With PBE, we obtain for InBC (P63/mmc) a cell volume (6 atoms) of 76.05 Å³ and a volume per atom of 12.67 Å³.

With HSE06, we obtain for MnAu2GeSe4 (No. 121) a cell volume of 406.9 Å³ and a number of atoms in the cell of 16.

With r2SCAN, we obtain for VMo7 (R-3m) a cell volume (hexagonal axes, Z = 6) of 735.4 Å³.

With PET-OMAD-S (machine-learned potential), we obtain for SiC (P3m1) a cell volume (Z = 5) of 103.5 Å³ and a volume per atom of 10.35 Å³.

With r²SCAN+U+rVV10, we obtain for Cu5O6 (No. 12) a cell volume (22 atoms) of 231.2 Å³.

With r2SCAN, we obtain for Ni12Er2Ge7 (No. 174) a cell volume (21 atoms) of 280.6 Å³.

Calculations on Cs2TeI4 (I4/mmm) with r2SCAN yield a cell volume of 756.4 Å³, a number of atoms in the cell of 14 and a volume per atom of 54.03 Å³.

With PET-OMat-S (machine-learned potential), we obtain for Pd2CoMn (No. 12) a cell volume (8 atoms) of 112.4 Å³ and a volume per atom of 14.05 Å³.